Computed values

| formula | space group | case | functional | result |
|---|---|---|---|---|
| monoclinic SiSe2 (silicon(IV) selenide) | P2_1/c | n-type conduction | HSE06 with spin–orbit coupling | thermopower at 900 K for a doping level of 1e+18 cm⁻³ -710 μV/K; thermopower at 900 K for a doping level of 1e+19 cm⁻³ -512 μV/K; thermopower at 900 K for a doping level of 1e+20 cm⁻³ -315 μV/K; thermopower at 900 K for a doping level of 1e+21 cm⁻³ -128 μV/K |
| orthorhombic Ga5N3Se3 | Pmm2 | - | HSE | N(E) within ~0.4 eV of E_F 0.037 states/eV per atom |